DFT results

When RbNbO(SO4)2 [Pnma] is calculated with r²SCAN, the unit cell volume (52 atoms) is 787.8 Å³.

When monoclinic As2MgSe4 [C2/m] is calculated with r²SCAN, the cell volume (14 atoms) is 331.0 Å³.

When AlNbO4 [P2/c] is calculated with HSE, the unit cell volume (12 atoms) is 119.5 Å³ and the volume per atom is 9.960 Å³.

When tetragonal BiYZr [I4/mmm] is calculated with GGA-PBE, the unit cell volume is 319.9 Å³ and the number of atoms in the cell is 12.

When TaC [P63mc] is calculated with GGA-PBE, the unit-cell volume (Z = 6) is 168.9 Å³ and the volume per atom is 14.07 Å³.

We ran PBE+D3(BJ) on ε-indium(II) selenide and found that its volume of the conventional unit cell is 234.4 Å³ and its number of formula units Z is 4.

When hexagonal B6Nb2Sc [P6/mmm] is calculated with GGA-PBEsol, the unit-cell volume is 82.69 Å³ and the number of atoms in the cell is 9.

We ran r²SCAN on Ca3Au4Zn7 [C2/m] and found that its volume of the conventional unit cell (28 atoms) is 529.5 Å³.

We ran GGA-PBEsol on 4H-carborundum and found that its unit cell volume (8 atoms) is 83.11 Å³.

When trigonal AlB2P2Sb [P3m1] is calculated with HISS, the unit cell volume (6 atoms) is 98.83 Å³ and the volume per atom is 16.47 Å³.

When 1T-Li2NiO2 is calculated with N12, the cell volume V (5 atoms) is 40.90 Å³ and the volume per atom is 8.180 Å³.

We ran PET-MAD-S 1.6 (machine-learned potential) on tetragonal C2GePb3 [I-4m2] and found that its volume of the unit cell (Z = 2) is 257.8 Å³.